Calculated properties

Within HSE06, Bi25FeO39 in R3 is found to have a sizes of the largest moments within atomic spheres (Fe) of 3.80 μB and a sizes of the largest moments within atomic spheres (O) of 0.17 μB.
Within r2SCAN, Ba2SrSi6 in P6/mmm is found to have an electrons per atom (filled shells, Ba 5p) of 6.0, a band centre from the Fermi level (filled shells, Ba 5p) of -13.65 eV, an electrons per atom (filled shells, Si 3p) of 3.3 and a band centre from the Fermi level (filled shells, Si 3p) of -3.75 eV.
Within r2SCAN+rVV10, C17H13NO3 in P-1 is found to have an electrons per atom (filled shells, N 2p) of 3.2 and a band centre from the valence band top (filled shells, N 2p) of -5.50 eV.
Within r2SCAN+U, Y3GaO6 in No. 2 is found to have a density of 5.47 g/cm³.
Within r2SCAN, AlH3 in Cmcm (at 600 K) is found to have a frequency below which heat is carried in 100 nm grains (50%) of 156 cm-1 and a frequency below which heat is carried in 100 nm grains (90%) of 287 cm-1.
C9H17NO4 in P21 was studied in r2SCAN+rVV10, where its electron mass (at 18° from c) equals 1.1 m_e, its electron mass (at 18° from the normal to the bc plane) equals 2.6 m_e and its electron mass (along b) equals 5.3 m_e.
RbGaZrBr6 in P-31c was studied in HSE06, where its calculated least direct gap equals 2.94 eV and its calculated band gap with spin-orbit coupling equals 2.84 eV.
RhGaSe3 in No. 11 was studied in HSE06+D3, where its calculated band gap equals 1.6 eV.
Cobalt incorporated on the hafnium sublattice (CoHf) in Er2HfS5 in No. 62 (optimal growth conditions for forming the defect) was studied in r2SCAN with HSE06 band edges, where its formation energy with Fermi level in mid gap equals 1.50 eV.
Ba5Ga2Sn in No. 140 was studied in r2SCAN, where its mean Bader charge (Ba) equals 1.04 e, its mean Bader charge (Ga) equals -1.45 e and its mean Bader charge (Sn) equals -2.29 e.
O vacancy in GaAl7O12 in R-3 (site 18f at 0.0 0.16 0.25) was studied in DD-RSH-CAM (remark: further charges may be stable), where its transition level above valence band (+2/+1) equals 4.78 eV, its transition level below conduction band (+2/+1) equals 4.60 eV, its transition level above valence band (+1/0) equals 5.33 eV, its transition level below conduction band (+1/0) equals 4.05 eV, its transition level above valence band (0/-2) equals 8.60 eV and its transition level below conduction band (0/-2) equals 0.79 eV.
AgGa2 in P-3m1 was studied in r2SCAN, where its unscreened plasma energy of free electrons equals 8.55 eV, its least unscreened plasma energy over polarisations equals 6.54 eV, its lowest plasmon equals 12.26 eV, its plasmonic quality −ε1/ε2 at 633 nm equals 0.89, its sunlight absorbed by an opaque piece equals 20 % and its daylight through a 10 nm film equals 14 %.